DFT results

With PET-OMat-S (machine-learned potential), we obtain for tetragonal Sc4MoAl3 (I4/mmm) (remark: without LO-TO splitting) an ω_max(Γ) of 312 cm⁻¹.